First-principles data

V7Mo [R-3m]; r2SCAN; unit cell volume (hexagonal axes) 654.7 Å³; number of atoms in the cell 48
SrAl2C2 [P-3m1]; r2SCAN; unit cell volume 70.60 Å³; number of atoms in the cell 5; volume per atom 14.12 Å³
Cu2GeTe3 [Imm2]; PET-MAD-S 1.6 (machine-learned potential); unit cell volume 322.5 Å³; number of formula units Z 2
SnCdTeSe [Cm]; SevenNet-0 (machine-learned potential); unit cell volume 465.5 Å³; number of formula units Z 4
Eu2NH [R-3m]; r2SCAN; unit cell volume (hexagonal axes, 12 atoms) 207.2 Å³
La2Pt [Pnma]; r2SCAN; unit cell volume 347.3 Å³; number of atoms in the cell 12
Dy5Ni2Sb [I4/mcm]; r2SCAN; unit cell volume (32 atoms) 766.1 Å³
ordered Ga0.5Al0.5P [Cm]; PET-MAD-S 1.6 (machine-learned potential); unit cell volume 326.2 Å³; number of atoms in the cell 16; volume per atom 20.38 Å³